Q: What does r2SCAN+rVV10 give for Nb$_{2}$MoTe$_{4}$Se$_{2}$ (No. 160)?
A: The shear modulus is 22.3 GPa, the Young's modulus is 55.5 GPa, the Poisson ratio is 0.25, the density is 6.99 g/cm³, the hydrostatic bulk modulus is 32.2 GPa and the universal anisotropy index is 1.6.

Q: What does r²SCAN give for Mn$_{5}$Ge$_{4}$O$_{18}$ (No. 12)?
A: The shear modulus is 120 GPa and the Young's modulus is 307 GPa.

Task: estimate the r²SCAN result for LuFe$_{4}$Ge$_{2}$ (No. 58).
Answer: shear modulus 66 GPa and Young's modulus 168 GPa

Task: estimate the r²SCAN result for La3Ni2Si4 (C2/m).
Answer: shear modulus 50.3 GPa, Young's modulus 128 GPa, Poisson ratio 0.27, density 5.67 g/cm³, hydrostatic bulk modulus 92.8 GPa and universal anisotropy index 0.09

Task: estimate the r²SCAN result for ZrSi$_{2}$ (zirconium disilicide) (No. 62).
Answer: shear modulus 89.0 GPa, Young's modulus 213 GPa, Poisson ratio 0.20, density 4.80 g/cm³, hydrostatic bulk modulus 116 GPa and universal anisotropy index 0.61
Measurements on ZrSi2 (Cmcm) find a Young's modulus of 234.8 GPa (ceramic, 293 K, hot pressed, grain size 20-30 um) and a Poisson's ratio of 0.22. Measurements on ZrSi2 (orthorhombic, Cmcm) find a density of 4880 kg/m³.

Q: What does r2SCAN+rVV10 give for WMo$_{3}$Se$_{4}$S$_{4}$ (No. 156)?
A: The shear modulus is 38.4 GPa, the Young's modulus is 93.3 GPa, the Poisson ratio is 0.21, the density is 6.56 g/cm³, the hydrostatic bulk modulus is 40.0 GPa and the universal anisotropy index is 4.8.

Task: estimate the r²SCAN result for Sr3Ga2SnSi (Imm2).
Answer: shear modulus 32.0 GPa, Young's modulus 77.1 GPa, Poisson ratio 0.20, density 4.50 g/cm³, hydrostatic bulk modulus 43.1 GPa and universal anisotropy index 0.15

Task: estimate the r²SCAN result for Zr$_{2}$FeNiSb$_{2}$ (No. 122).
Answer: shear modulus 81.2 GPa, Young's modulus 204 GPa, Poisson ratio 0.26, density 7.95 g/cm³, hydrostatic bulk modulus 141 GPa and universal anisotropy index 0.19

Q: What does r²SCAN give for BaNi2Si2 (Cmcm)?
A: The shear modulus is 40 GPa and the Young's modulus is 102 GPa.

Q: What does r2SCAN+rVV10 give for Ba$_{2}$ZnBiP (No. 11)?
A: The shear modulus is 17.8 GPa, the Young's modulus is 45.1 GPa, the Poisson ratio is 0.27, the density is 5.58 g/cm³, the hydrostatic bulk modulus is 31.2 GPa and the universal anisotropy index is 0.67.

Task: estimate the r²SCAN result for Ag2Zr(PO4)2 (P-3).
Answer: shear modulus 17.7 GPa, Young's modulus 49.0 GPa, Poisson ratio 0.39, density 4.45 g/cm³, hydrostatic bulk modulus 68.0 GPa and universal anisotropy index 3.3

Q: What does r²SCAN give for Ta$_{2}$Ir$_{2}$InSb (No. 122)?
A: The shear modulus is 79.8 GPa, the Young's modulus is 211 GPa, the Poisson ratio is 0.32, the density is 13.7 g/cm³, the hydrostatic bulk modulus is 195 GPa and the universal anisotropy index is 0.03.

Q: What does r2SCAN+U give for Ca$_{2}$ScMoO$_{6}$ (No. 12)?
A: The shear modulus is 81.6 GPa, the Young's modulus is 210 GPa, the Poisson ratio is 0.29, the density is 4.33 g/cm³, the hydrostatic bulk modulus is 164 GPa and the universal anisotropy index is 0.25.

Q: What does r²SCAN give for La$_{3}$Pd$_{2}$PtSn$_{3}$ (No. 189)?
A: The shear modulus is 44.1 GPa, the Young's modulus is 114 GPa, the Poisson ratio is 0.29, the density is 9.08 g/cm³, the hydrostatic bulk modulus is 91.8 GPa and the universal anisotropy index is 0.09.

Q: What does r²SCAN give for Y$_{3}$Cu$_{4}$Ge$_{2}$Si$_{2}$ (No. 71)?
A: The shear modulus is 79.3 GPa, the Young's modulus is 192 GPa, the Poisson ratio is 0.21, the density is 6.39 g/cm³, the hydrostatic bulk modulus is 111 GPa and the universal anisotropy index is 0.09.

Q: What does r²SCAN give for Zr$_{2}$TiGa$_{2}$ (No. 127)?
A: The shear modulus is 78.7 GPa, the Young's modulus is 193 GPa, the Poisson ratio is 0.23, the density is 6.46 g/cm³, the hydrostatic bulk modulus is 119 GPa and the universal anisotropy index is 0.50.

Task: estimate the r2SCAN+rVV10 result for C$_{9}$H$_{14}$O$_{3}$ (No. 2).
Answer: shear modulus 5.3 GPa, Young's modulus 14.0 GPa, Poisson ratio 0.32, density 1.27 g/cm³, hydrostatic bulk modulus 12.3 GPa and universal anisotropy index 1.7

Q: What does r²SCAN give for NdAlO3 (R-3c)?
A: The shear modulus is 128 GPa, the Young's modulus is 318 GPa, the Poisson ratio is 0.24, the density is 6.86 g/cm³, the hydrostatic bulk modulus is 207 GPa and the universal anisotropy index is 0.42.
Experimentally, it has a density of 6.89 g/cm³ (perovskite, from unit-cell volume).

Task: estimate the r2SCAN+rVV10 result for RbBa$_{2}$AsO (No. 62).
Answer: shear modulus 14 GPa and Young's modulus 38 GPa

Task: estimate the r2SCAN+rVV10 result for Y2Ga (Pnma).
Answer: shear modulus 22 GPa and Young's modulus 59 GPa

Task: estimate the r2SCAN+D4 result for Ge6S7 (Cmcm).
Answer: shear modulus 16 GPa and Young's modulus 40 GPa

Task: estimate the r2SCAN+rVV10 result for K$_{4}$P$_{2}$S$_{6}$ (No. 14).
Answer: shear modulus 10.0 GPa, Young's modulus 25.2 GPa, Poisson ratio 0.26, density 2.11 g/cm³, hydrostatic bulk modulus 17.3 GPa and universal anisotropy index 0.74

Q: What does r²SCAN give for SrGa$_{2}$Al$_{3}$ (No. 12)?
A: The shear modulus is 30.4 GPa, the Young's modulus is 77.8 GPa, the Poisson ratio is 0.28, the density is 4.11 g/cm³, the hydrostatic bulk modulus is 58.6 GPa and the universal anisotropy index is 1.3.

Q: What does r²SCAN give for Sn$_{4}$TeS$_{3}$ (No. 6)?
A: The shear modulus is 16 GPa and the Young's modulus is 40 GPa.

Task: estimate the r²SCAN result for Hf4SnAsN2 (P-6m2).
Answer: shear modulus 95.2 GPa, Young's modulus 241 GPa, Poisson ratio 0.27, density 12.2 g/cm³, hydrostatic bulk modulus 172 GPa and universal anisotropy index 0.21

Q: What does r²SCAN give for Hf6ON (R-3)?
A: The shear modulus is 89 GPa and the Young's modulus is 225 GPa.

Q: What does r²SCAN give for CuMnHfS$_{4}$ (No. 74)?
A: The shear modulus is 33.8 GPa, the Young's modulus is 89.0 GPa, the Poisson ratio is 0.32, the density is 5.29 g/cm³, the hydrostatic bulk modulus is 80.6 GPa and the universal anisotropy index is 0.63.

Task: estimate the r2SCAN+U result for brownmillerite-type La$_{2}$Co$_{2}$O$_{5}$.
Answer: shear modulus 38 GPa and Young's modulus 104 GPa

Q: What does r²SCAN give for Sc$_{4}$SiN$_{3}$ (No. 194)?
A: The shear modulus is 125 GPa and the Young's modulus is 299 GPa.

Task: estimate the r²SCAN result for Ce2Ni5Ga5 (Pmmm).
Answer: shear modulus 64 GPa and Young's modulus 163 GPa

Q: What does r²SCAN give for Ca$_{2}$Zn$_{6}$Sn (No. 164)?
A: The shear modulus is 18.4 GPa, the Young's modulus is 49.9 GPa, the Poisson ratio is 0.36, the density is 5.62 g/cm³, the hydrostatic bulk modulus is 58.9 GPa and the universal anisotropy index is 4.4.

Task: estimate the r²SCAN result for LiYS$_{2}$ (No. 166).
Answer: shear modulus 31 GPa and Young's modulus 77 GPa